DFT results

Calculations on Sr2Be3O5 (P321, #150) with r2SCAN yield a magnetic moment per formula unit of 0.00 μB. With r2SCAN, we obtain for LaN2 (C2/c, #15) a magnetic moment per formula unit of 0.00 μB. Calculations on Cu3VO4 (I-42m) with r2SCAN+U+rVV10 yield a magnetic moment per formula unit of 0.00 μB. Calculations on ZrV2O6Br2 (P-3m1, #164) with r2SCAN yield a magnetic moment per formula unit of 0.00 μB. Calculations on FeNi2 (Fd-3m, #227) with AM05 (remark: another spin order may be lower) yield a magnetic moment per formula unit of 4.05 μB. With r2SCAN+U, we obtain for GeVO4 (I4_1md, #109) a magnetic moment per formula unit of 0.00 μB. With r2SCAN+U, we obtain for Mn5Fe4O12 (P-1, #2) a magnetic moment per formula unit of 3.00 μB. With optB88-vdW, we obtain for CrPt5 (P-62m, #189) (remark: not the ground state) a magnetic moment per formula unit of 2.56 μB. Calculations on BaCo2Ge2 (I4/mmm, #139) with PBE yield a magnetic moment per formula unit of 0.00 μB. Calculations on TiNi3Al2 (P-3m1) with r2SCAN yield a magnetic moment per formula unit of 0.00 μB. With r2SCAN, we obtain for Ac2Hf3O9 (C2/m, #12) a magnetic moment per formula unit of 0.00 μB. Calculations on Rb2CuI2Cl2 (Cmce, #64) with r2SCAN+rVV10 yield a magnetic moment per formula unit of 0.00 μB. Calculations on Ni3AgCu2 (P3m1, #156) with LDA (remark: another spin order may be lower) yield a magnetic moment per formula unit of 0.96 μB. Calculations on K3MnCu2F9 (P4/mmm) with r2SCAN (remark: another spin order may be lower) yield a magnetic moment per formula unit of 3.0 μB. With rMS-RPBEl, we obtain for Ti2CrMo (P4/mmm, #123) (remark: another spin order may be lower) a magnetic moment per formula unit of 2.69 μB. Calculations on V3FeCo4 (I4/mmm, #139) with r2SCAN (remark: doubtful) yield a magnetic moment per formula unit of 0.00 μB. Calculations on Ta2Ni4Ir3Al6 (R3m) with r2SCAN yield a magnetic moment per formula unit of 0.00 μB. With LDA, we obtain for HoTiGe (P4/nmm, #129) (remark: 4f moments left out) a magnetic moment per formula unit of 0.00 μB. Calculations on Ba2Rh2Pb (C2/c) with r2SCAN yield a magnetic moment per formula unit of 0.00 μB. Calculations on WFe2Ni9 (P4/mmm, #123) with r2SCAN yield a magnetic moment per formula unit of 0.00 μB. Calculations on NaAlSe2 (Pna2_1, #33) with r2SCAN yield a magnetic moment per formula unit of 0.00 μB. Calculations on K3Zn3As2P (Cmcm) with r2SCAN yield a magnetic moment per formula unit of 0.00 μB. With r2SCAN, we obtain for ScAl (P4/mmm, #123) a magnetic moment per formula unit of 0.00 μB. With r2SCAN, we obtain for GdLaRu4Si4 (Cmmm) (remark: another spin order may be lower) a magnetic moment per formula unit of 7.18 μB. With r2SCAN+rVV10, we obtain for bismuth telluroiodide (P-3m1, #164) a magnetic moment per formula unit of 0.00 μB. Calculations on Li5FeF8 (Cmmm) with r2SCAN (remark: other calculations of this phase find no net moment) yield a magnetic moment per formula unit of 5.00 μB. Calculations on RaPdH2 (P4/mbm) with r2SCAN yield a magnetic moment per formula unit of 0.00 μB. Calculations on KEuSiS4 (P2_1, #4) with RPBE yield a magnetic moment per formula unit of 6.00 μB. With r2SCAN, we obtain for Fe2CoB2 (P4/mbm) a magnetic moment per formula unit of 6.23 μB. With r2SCAN, we obtain for Sr4CoMoO8 (Cmmm, #65) a magnetic moment per formula unit of 0.00 μB. With r2SCAN, we obtain for Pd4Pt4Cd (I4/mmm) a magnetic moment per formula unit of 0.00 μB. With r2SCAN, we obtain for Ti2RuAg2 (I4/mmm) a magnetic moment per formula unit of 0.00 μB.